Q: What does PBEsol+DMFT give for monoclinic Nb6C2ON3 in #8 (-1.2% biaxial strain in the (001) plane)?
A: The coefficient of the T-linear term in the electronic heat capacity is 4.92 mJ/(mol K²).

Q: What does r²SCAN give for tetragonal Mg4Rh3Zn in #139?
A: The formation energy relative to the convex hull is 15 meV per atom, the cohesive energy Ec is 3.53 eV per atom, the total DOS at the Fermi energy is 0.26 per eV per atom, the γ_band is 4.88 mJ/(mol K²) and the theoretical density is 6.48 g/cm3.

Task: estimate the r²SCAN result for monoclinic La3Pd3Ge8 in #12.
Answer: formation energy relative to the convex hull 109 meV per atom, cohesive energy Ec 4.59 eV per atom, total DOS at the Fermi energy 0.36 per eV per atom, γ_band 11.8 mJ/(mol K²) and theoretical density 7.44 g/cm3

Task: estimate the r2SCAN+U+rVV10 result for KHgMn2Cl8 in P-1.
Answer: formation energy relative to the convex hull 99 meV per atom, total DOS at the Fermi energy 0.25 per eV per atom, γ_band 7.1 mJ/(mol K²), theoretical density 3.40 g/cm3 and energy of formation including the spin-orbit interaction -1.318 eV per atom